DFT (PBEsol) gives CaCu$_{2}$Al [Pna2$_{1}$] a cell volume per atom of 17 Å^3/atom.